When Cl_Se (site 2 of 3) in Y6AsSe5 in No. 12 (1/15 substitution) is calculated with DFT-r2SCAN, the ΔE_sub is 1.35 eV. When Ag2CuNiF6 in No. 14 is calculated with r2SCAN+U, the maximum integrated spin magnetization within an atomic sphere is 1.73 Bohr magnetons, the average spin splitting within 1 eV below the valence band maximum is 0.006 eV, the splitting between spin-up and spin-down bands averaged over the bottom 1 eV of empty states is 0.002 eV and the stabilization energy of the best altermagnetic state over the best competing magnetic state is 0.9 meV per magnetic atom. When Ba2LaInS5 in No. 36 is calculated with r2SCAN+rVV10, the spontaneous electric polarisation (P_s) is 29.2 μC cm⁻², the ferroelectric switching barrier (upper bound) is 71.6 meV/atom, the polar well depth ΔE per atom (upper bound) is 71.6 meV/atom, the upper bound on the ideal switching field is 45.4 MV/cm and the total-energy difference E(nonpolar reference) − E(polar) is 71.6 meV/atom. When Y2MgIr3Ga4 in No. 115 is calculated with DFT-r2SCAN, the EFG tensor eigenvalue V_zz for Y is 6.60 ×10²¹ V/m², the electric field gradient asymmetry η at the yttrium nucleus is 0.23, the EFG tensor eigenvalue V_zz for Mg is 1.14 ×10²¹ V/m², the electric field gradient asymmetry η at the magnesium nucleus is 0.00, the size of the Mg NMR quadrupolar coupling C_Q is 5.51 MHz and the highest pure quadrupole resonance frequency of magnesium is 1.65 MHz. We ran DFT-PBEsol on Rb4AuI2Cl in No. 10 (at the lattice parameters of Cs4AuI2Cl) and found that its lowest optical phonon frequency at Γ (imaginary shown as negative) is 24.99 cm^-1, its average high-frequency dielectric constant is 2.764 and its n_∞ (orientational average) is 1.663. When LaBi5 in No. 65 is calculated with r2SCAN+rVV10, the ε_2^inter(3 eV) is 13 and the ε_2^inter(5 eV) is 5.9. When a neutral Cr vacancy in Ba2CrN3 in P-1 (Cr-rich) is calculated with DFT-r2SCAN, the formation energy before geometry optimization is 9.77 eV and the ΔM_tot is 2 Bohr magnetons. When C12H10Cl2ZnN2O4 in No. 2 is calculated with DFT (LDA) (remark: doubtful: it includes the strain energy of another functional's geometry), the heat of formation is -0.50 eV per atom.